Computed values

Formula & Case & Theory & Remark & Result & experimental value \\
\hline
Ca$_{2}$SnO$_{4}$(010) contacted by AcH$_{2}$(110) & - & r2SCAN+rVV10 with HSE06 band edges & this method failed a lab check: a barrier's change between two metals on one substrate & barrier height Φ$_{Bn}$ 0.97 eV; barrier height Φ$_{Bp}$ 3.51 eV & - \\
interface between CuGa$_{2}$ and AlSb(001) & - & r2SCAN with HSE06 band edges & this method failed its lab check & barrier height Φ$_{Bn}$ 0.99 eV; barrier height Φ$_{Bp}$ 0.58 eV & - \\
phosphorene monolayer/TaSe$_{2}$ interface & - & r2SCAN+rVV10 with HSE06 band edges & this method failed a lab check: a barrier's change between two contacts, against spectra & barrier height Φ$_{Bn}$ 1.30 eV; barrier height Φ$_{Bp}$ 0.216 eV & - \\
NiGe(001)/Ge(001) interface with interstitial Cu & impurity sheet density 1.03×10¹⁴ cm⁻² & r2SCAN & another sort of site lies lower; the Fermi level reaches a band edge; an idealized interface; this method failed its lab check & barrier height for electrons (Φ$_{B}$,n) 0.36 eV; φ$_{B}$,p -0.01 eV & - \\
Ni(111) coating on Y$_{2}$O$_{3}$(110) & - & r2SCAN+rVV10 with HSE06 band edges & - & barrier height Φ$_{Bn}$ 2.43 eV & - \\
Ge(100) contacted by TiN(100) & - & r2SCAN+rVV10 with HSE06 band edges & this method failed a lab check: a barrier's change between two metals on one substrate & barrier height Φ$_{Bn}$ 0.898 eV; barrier height Φ$_{Bp}$ -0.227 eV & TiN on Ge: Schottky barrier for electrons 0.18 eV (n-type, sputtered, annealed at 350 C, 1 nm Ti-Ge-N interlayer), Schottky barrier for holes 0.5 eV (p-type, sputtered, annealed at 350 C, 1 nm Ti-Ge-N interlayer) \\
MgPSe$_{3}$(0001) contacted by Al(111), fit 2 & - & r2SCAN+rVV10 with HSE06 band edges & this method failed a lab check: a barrier's change between two metals on one substrate & barrier height Φ$_{Bn}$ 1.68 eV; barrier height Φ$_{Bp}$ 1.32 eV & - \\